Computed values

[r2SCAN] BiFe2O in I41/amd, No. 141: energy above hull (E_hull) = 403 meV/atom, cohesive energy of the solid = 3.93 eV per atom, total DOS at the Fermi energy = 0.45 per eV per atom, γ_band = 4.28 mJ/(mol K²), ρ = 7.88 g/cm³, SOC-corrected formation energy = -0.305 eV per atom
[r2SCAN+rVV10] Bi4CaSrZn2 in I4mm, No. 107: energy above hull (E_hull) = 33 meV/atom, cohesive energy of the solid = 2.71 eV per atom, total DOS at the Fermi energy = 0.17 per eV per atom, γ_band = 3.12 mJ/(mol K²), ρ = 8.05 g/cm³, SOC-corrected formation energy = -0.484 eV per atom
[r2SCAN] In3NiSn in C2/m, No. 12: energy above hull (E_hull) = 102 meV/atom, cohesive energy of the solid = 3.04 eV per atom, total DOS at the Fermi energy = 0.44 per eV per atom, γ_band = 5.20 mJ/(mol K²), ρ = 7.66 g/cm³, SOC-corrected formation energy = -0.021 eV per atom
[r2SCAN] Ca2O6PtRu in C2/m, No. 12: energy above hull (E_hull) = 70 meV/atom, cohesive energy of the solid = 5.19 eV per atom, total DOS at the Fermi energy = 0.03 per eV per atom, γ_band = 0.7 mJ/(mol K²), ρ = 6.74 g/cm³, SOC-corrected formation energy = -1.880 eV per atom